[r2SCAN] Bi₂TiO₅ (Pnma, No. 62): magnetic moment = 0.00 μB per formula unit
[PBE] V₂Ni₂Al (I4/mmm, No. 139): total magnetic moment = 0.4 μB per formula unit
[r2SCAN+U] RbMoF₄ (P2₁/c, No. 14): M_tot = 0.00 μB per formula unit
[r2SCAN] Ti₅C₃N (R3m, No. 160) (remark: the magnetic order is undecided): total magnetic moment per formula unit = 1.07 μB
[r2SCAN] LiYb₂ZnSn₂ (P6̄m2, No. 187): total magnetic moment per formula unit = 0.00 μB
[r2SCAN] TaOsFeZn (Imm2) (remark: another spin order may be lower): total magnetic moment = 0.93 μB per formula unit
[r2SCAN] In₂IrO₅ (P2/m, No. 10): magnetic moment per formula unit = 0.34 μB
[r2SCAN] ZrRu2O6 (P21/c): total magnetic moment per formula unit = 0.00 μB
[HSE06] Ba₃SrCa₄Re₈O₂₄ (P1, No. 1): magnetic moment = 0.00 μB per formula unit
[r2SCAN] La5Nb2O12 (C2/m): magnetic moment = 0.00 μB per formula unit
[LDA] MoReTe₄ (P6̄m2, No. 187): magnetic moment = 0.28 μB/formula unit
[r2SCAN] RbMgRu₂O₈ (P3̄, No. 147): net moment = 3.0 μB/formula unit
[r2SCAN+D3(BJ)] Cs4RhO4 (I4/m) (remark: not the ground state): total magnetic moment = 3.00 μB/formula unit
[r2SCAN] Y2FeIr3 (P63/mmc): magnetic moment = 0.00 μB per formula unit
[r2SCAN] TiRuIrAl (Pmma): magnetic moment per formula unit = 0.00 μB
[r2SCAN] Ga₂GeP₂ (Imm2, No. 44): net moment = 0.00 μB/formula unit